Simulation summary

HSE06 with spin–orbit coupling predicts that electrons in Na2LiAlF6 in P21/c has a Seebeck coefficient S at T = 900 K and doping concentration 1e+18 cm⁻³ of -568 μV/K, a Seebeck coefficient S at T = 900 K and doping concentration 1e+19 cm⁻³ of -370 μV/K and a Seebeck coefficient S at T = 900 K and doping concentration 1e+20 cm⁻³ of -183 μV/K.

r2SCAN with spin–orbit coupling gives electrons in HgZnTe2 (mercury zinc telluride) in P-4m2, No. 115 (remark: The undoped crystal's own electrons and holes change the coefficient by 10 μV/K or more up to 10¹⁸ per cm³ at 900 K, and the second set's often at heavier doping and lower temperature too. Those values hang on the gap, and on giving electrons and holes the same relaxation time. r2SCAN usually makes a gap too narrow. HSE06 gives these bands a gap of 0.67 eV) a Seebeck coefficient S at T = 900 K and doping concentration 1e+18 cm⁻³ of -176 μV/K and a Seebeck coefficient S at T = 900 K and doping concentration 1e+19 cm⁻³ of -129 μV/K.